formula; symmetry; theory; result
Nb₃Cr₂In; Pm, #6; r²SCAN; "unit cell volume 206.3 Å³; number of formula units Z 2"
2M-WS₂; C2/m, #12; r2SCAN+D4; unit cell volume (Z = 4) 221.3 Å³
SrHg; Pm-3m; GGA-PBE; "unit cell volume 64.74 Å³; number of atoms in the cell 2"
Mg8Hg3OsS12; P1; r²SCAN; unit cell volume (24 atoms) 553.4 Å³